crystal  symmetry  method  result
tetragonal InBF4  No. 129  r2SCAN+rVV10  conventional cell volume 175.4 Å³; number of formula units Z 2
Co6Zn2CN  P4/mmm  DFT (r2SCAN)  unit cell volume 103.0 Å³; number of atoms in the cell 10
triclinic Lu2Ba2O4Te  No. 2  DFT (PBE)  cell volume V (Z = 2) 404.1 Å³; volume per atom 22.45 Å³
Sn3ZrS7Te  P3m1  r2SCAN+D3(BJ)  unit cell volume 286.3 Å³; number of formula units Z 1
tetragonal HfGeN2O  No. 107  SevenNet-0+D3(BJ) (machine-learned potential)  volume of the conventional unit cell (Z = 2) 153.1 Å³; volume per atom 15.31 Å³
orthorhombic SnSr3OSe4  No. 36  DFT (r2SCAN)  volume of the unit cell 980.3 Å³; number of atoms in the cell 36
orthorhombic Pt3RhV2  No. 25  DFT (PBEsol)  unit cell volume 83.79 Å³; number of atoms in the cell 6
tetragonal AsF5  No. 87  r2SCAN+D4  volume of the unit cell (12 atoms) 151.0 Å³
CsRbZrI6  P-4n2  r2SCAN+rVV10  unit cell volume 769.7 Å³; number of atoms in the cell 18
Nb2IrAl3  P63/mmc  PET-OMat-S (machine-learned potential)  conventional cell volume (12 atoms) 189.1 Å³
cubic TiBaO3  -  MACE-MPA-0 (machine-learned potential)  conventional cell volume (5 atoms) 65.52 Å³
cubic AlScYMg  No. 216  DFT (PBEsol)  unit cell volume 354.8 Å³; number of formula units Z 4
BaSrTi2O6  Amm2  MACE-MPA-0 (machine-learned potential)  unit-cell volume 257.6 Å³; number of atoms in the cell 20; volume per atom 12.88 Å³
rhombohedral SbI3  R-3  DFT (r2SCAN)  conventional cell volume (hexagonal axes) 1065 Å³; number of atoms in the cell 24
rhombohedral Ga3AlSbAs3  No. 160  GFN1-xTB (tight binding)  unit-cell volume (hexagonal axes) 590.9 Å³; number of atoms in the cell 24
hexagonal WBeN2  No. 186  hybrid DFT (HSE06)  cell volume V (Z = 2) 70.08 Å³